B2 PdLi by optB86b-vdW -> unit cell volume (2 atoms) 26.03 Å³
thallium copper sulfide (TlCu2S2) (I4/mmm, tetragonal) by r2SCAN+rVV10 -> unit cell volume 187.4 Å³, number of atoms in the cell 10, volume per atom 18.74 Å³
NaHgSbTe4 (I-4) by HSE12s -> unit cell volume 575.2 Å³, number of atoms in the cell 14
Al5 As1 N2 P2 (I-4m2, tetragonal) by PBEsol -> volume of the unit cell (Z = 2) 320.3 Å³
In5GaP6 (P31m) by PBEsol -> unit cell volume (12 atoms) 292.9 Å³, volume per atom 24.41 Å³
F3 Li3 Mo1 S3 (R3, rhombohedral) by BEEF-vdW -> unit cell volume (hexagonal axes, Z = 3) 474.4 Å³, volume per atom 15.81 Å³
Zr-Ta-Ti compound ZrTa2Ti3 (P4/mmm, tetragonal) by HSE03 -> cell volume V 111.7 Å³, number of formula units Z 1
Br1 I1 Na6 O2 (P4/mmm, tetragonal) by PBE -> cell volume 204.3 Å³, number of formula units Z 1